We ran SevenNet-0 (machine-learned potential) on RbFe2As2 (I4/mmm) and found that its volume of the unit cell (Z = 2) is 209.8 Å³. We ran PET-MAD-S 1.6 (machine-learned potential) on CsTlF$_{3}$ (Fm$\bar{3}$m) and found that its unit cell volume (Z = 8) is 874.7 Å³. When trirutile MgSb$_{2}$O$_{6}$ is calculated with hybrid DFT (HSE06), the unit cell volume (18 atoms) is 200.9 Å³. We ran rev-vdW-DF2 on Y$_{4}$Bi$_{2}$Se$_{9}$ (P$\bar{1}$) and found that its conventional cell volume is 429.2 Å³ and its number of atoms in the cell is 15. We ran DFT (r2SCAN) on YNi$_{2}$IrB (P4/mmm) and found that its cell volume V (Z = 1) is 67.85 Å³ and its volume per atom is 13.57 Å³. We ran PBE+D3(BJ) on PbSnBr$_{6}$ (R3) and found that its cell volume (hexagonal axes) is 816.7 Å³ and its number of atoms in the cell is 24. When Ag$_{3}$P (Pm$\bar{3}$m) is calculated with WC, the cell volume is 105.7 Å³ and the number of formula units Z is 1. When NdP$_{5}$ (P2$_{1}$/m) is calculated with DFT (r2SCAN), the volume of the unit cell is 258.8 Å³ and the number of atoms in the cell is 12. We ran DFT-PBEsol on WNi4Ag3 (I4/mmm) and found that its volume of the conventional unit cell is 213.0 Å³ and its number of formula units Z is 2. When LaSbTe$_{3}$ (P2$_{1}$/m) is calculated with r2SCAN+rVV10, the cell volume (Z = 2) is 358.8 Å³. We ran PBE+D3(BJ) on InGaSeTe (P3m1) and found that its unit cell volume (8 atoms) is 237.3 Å³ and its volume per atom is 29.66 Å³. We ran r2SCAN+rVV10 on Co$_{3}$IrGeSi$_{3}$ (R3) and found that its unit cell volume (hexagonal axes) is 277.3 Å³, its number of atoms in the cell is 24 and its volume per atom is 11.55 Å³. We ran DFT (LDA) on TiCu$_{2}$Sb (P4/mmm) and found that its unit cell volume is 58.49 Å³ and its number of atoms in the cell is 4. We ran DFT (r2SCAN) on Y3Sc2InN6 (P4/mmm) and found that its volume of the conventional unit cell is 160.0 Å³ and its number of atoms in the cell is 12. When ThOHF (R-3m) is calculated with HSE06+D3(BJ), the unit cell volume (hexagonal axes) is 301.4 Å³, the number of atoms in the cell is 24 and the volume per atom is 12.56 Å³. We ran DFT (r2SCAN) on SrSc2O4 (Pnma) and found that its volume of the conventional unit cell (28 atoms) is 348.9 Å³.